With r2SCAN meta-GGA, we obtain for LiInSn4 in P4/mmm a volume of 26 Å³ per atom.
With r2SCAN meta-GGA, we obtain for ZrTi₂NbN₄ in P4mm a lowest optical phonon at the zone centre (negative if imaginary) of 147.3 cm⁻¹.
Calculations on SrGeRuO₅ in C2/c with r2SCAN meta-GGA yield a calculated least direct gap of 0.48 eV.
Calculations on TlGa(SO4)2 in P321 with HSE06 hybrid DFT yield a calculated band gap of 6.3 eV.
Calculations on CsFeF₄ in P4/mmm with HSE06 hybrid DFT yield a largest atomic moment of 4.06 μB, a magnetisation of 0.00 T and a lead of parallel spins over the best other order of -94 meV per magnetic atom.
With r2SCAN+rVV10 with independent particles and r2SCAN+rVV10's gap, where absorption reaches 1 per μm, we obtain for HfGeTe₄ in Cmc2₁ (remark: by direct transitions alone, 0.42 eV above the indirect gap) a photon energy at which absorption reaches 1 per μm of 0.92 eV.
With optB88-vdW, we obtain for Na₂Au in I4/mcm a density of states within about 0.2 eV of the Fermi level of 0.279 states/eV per atom.
Calculations on HgThTe in P4/nmm with HSE06 hybrid DFT yield a calculated band gap of 0.0 eV.